Computed values

When stannite Cu$_{2}$FeSnTe$_{4}$ is calculated with HSE, the calculated least direct gap is 0.63 eV.
When the cubic zinc sulfide (100)/tetragonal zinc germanium phosphide (100) heterointerface, fit 2 is calculated with r²SCAN+rVV10 with dielectric-dependent hybrid r²SCAN band edges (remark: not checked against measurements), the valence offset (film less substrate) is -1.08 eV and the conduction offset (film less substrate) is 1.01 eV.
We ran optB88-vdW on a neutral Te-on-Se antisite (site 1 of 3) in Hf3S2Se3Te (Cm) (27-atom cell, from the pure elements) (remark: doubtful: it includes the strain energy of another functional's geometry) and found that its formation energy is 0.9 eV.
We ran r²SCAN+rVV10 on GaSb$_{2}$Sm (#20) and found that its bulk modulus is 69 GPa.
When tetragonal Nb$_{4}$N$_{5}$(001) on monoclinic HgCdO$_{2}$(11-1) is calculated with r²SCAN+rVV10 (remark: this method failed a lab check: work of separation), the work of separation is 2.45 J/m².
We ran r²SCAN+U shifted to the HSE06 gap on CoF$_{6}$Zn$_{2}$ (#146) and found that its onset of direct absorption at 1 per μm is 6.03 eV, its calculated onset above band gap is 1.56 eV, its onset of direct absorption at 10 per μm is 7.29 eV, its direct absorption at 589 nm is 0.00 per μm and its efficiency of an ideal solar cell 0.5 μm thick by direct absorption is 0.0 %.
When Fe3Al2Sn (P-3m1) is calculated with GGA-PBEsol, the volume is 13 Å³ per atom.
When CdSe$_{4}$Zn$_{3}$ (#215) is calculated with r²SCAN, the bulk modulus is 61 GPa.
When SrInN (P4/nmm) is calculated with r²SCAN (remark: metallic, and in good metals electrons carry most of the heat), the bulk over shear modulus is 1.55, the longitudinal sound speed is 4.57 km/s, the transverse sound speed is 2.69 km/s, the mean sound speed is 2.98 km/s, the Debye temperature is 323 K and the minimum lattice thermal conductivity is 0.73 W/(m K).
When AuInPd$_{4}$ (#12) (-0.8% (001) biaxial strain) is calculated with GGA-PBEsol, the density of states within about 0.2 eV of the Fermi level is 0.472 states/eV per atom, the energy relative to the unstrained cell is 1.351 meV/atom and the mean in-plane stress, positive in tension is -1.625 GPa.
When H at an interstitial site in Ag$_{2}$BaTe$_{2}$ (#62) is calculated with r²SCAN, against HSE06's band edges, the defect's donor level, below the conduction-band bottom is 0.88 eV, the defect's acceptor level, above the valence-band top is 0.58 eV, the defect's deepest level, from the nearer band edge is 0.58 eV and the formation energy of interstitial H⁺ at the valence-band top is 1.36 eV.
When As$_{2}$MgTe$_{4}$ (#166) is calculated with r²SCAN and r²SCAN+rVV10, the static dielectric constant is 126.